Calculated properties

formula  symmetry  method  remark  result
Hf₃TiN₄  Pmmm  HSE06  -  volume of the conventional unit cell 88.64 Å³; number of atoms in the cell 8
KAgTiTe₃  P2₁/m  r2SCAN+rVV10  -  cell volume V 345.5 Å³; number of atoms in the cell 12; volume per atom 28.79 Å³
Al₄GaP₃As₂  Cm  MACE-MPA-0 (machine-learned potential)  -  unit-cell volume 435.7 Å³; number of formula units Z 2
Y₄Pt₄GaSn₅  P1  PBEsol  -  volume of the conventional unit cell (14 atoms) 298.1 Å³
Lu₃O₄F  C2  r²SCAN  -  unit cell volume (Z = 4) 461.4 Å³; volume per atom 14.42 Å³
Al₂TeSe  R3m  LDA  -  unit cell volume (hexagonal axes, 12 atoms) 322.8 Å³
Ga₄PAs₂Sb  P4̄m2  MS1  -  cell volume 189.3 Å³; number of formula units Z 1
CaMoO₃  Pbcm  vdW-DF3-opt2  -  unit cell volume (Z = 8) 470.8 Å³; volume per atom 11.77 Å³
scheelite-type sodium periodate  I4₁/a  r2SCAN+D4  -  cell volume 327.8 Å³; number of atoms in the cell 24
RbK₄CuO₂S  P4/mmm  vdW-DF-cx  -  unit cell volume (Z = 1) 243.8 Å³; volume per atom 27.08 Å³
Ir₂Ni₆TiSi₃  Pm  r²SCAN  -  unit cell volume 141.5 Å³; number of atoms in the cell 12
Mg3Sn2  R-3c  r²SCAN  -  volume of the conventional unit cell (hexagonal axes) 753.0 Å³; number of formula units Z 6; volume per atom 25.10 Å³
hydrogen bromide  Pnma  r2SCAN+D4  -  conventional cell volume (Z = 4) 180.6 Å³
Cd₂Zn₃Se₅  I4̄m2  PET-MAD-S 1.6+D3(BJ) (machine-learned potential)  -  unit cell volume 492.1 Å³; number of formula units Z 2; volume per atom 24.60 Å³
Ni₆BiSb  Cmmm  PBEsol  -  volume of the unit cell 206.4 Å³; number of formula units Z 2; volume per atom 12.90 Å³
Sr₂Au₂AsPO₈  Amm2  r²SCAN  -  unit cell volume (Z = 2) 413.2 Å³
Al₅Si  P6̄2m  rev-vdW-DF2  -  unit cell volume (Z = 1) 98.06 Å³
Sc3NiRu2  Cmmm  r²SCAN  -  cell volume 192.5 Å³; number of formula units Z 2
Ca₄Pd₄ZnAg  C2/m  r²SCAN  -  conventional cell volume (Z = 2) 429.9 Å³
CaNi₄Sn₂  I4/mcm  PBE  -  volume of the conventional unit cell 465.6 Å³; number of formula units Z 4
γ-indium(III) selenide  P6₁  HSE06+D3  -  unit cell volume 827.1 Å³; number of formula units Z 6
Ga₂Al₂N₃P  P3m1  PET-OMat-S (machine-learned potential)  -  unit-cell volume (8 atoms) 104.7 Å³
HgZnSeTe  R3m  Stillinger-Weber (force field)  -  cell volume (hexagonal axes) 338.7 Å³; number of formula units Z 3
MoAu6Al  P4/mmm  HISS  not the ground state; doubtful  volume of the unit cell (8 atoms) 139.2 Å³; volume per atom 17.39 Å³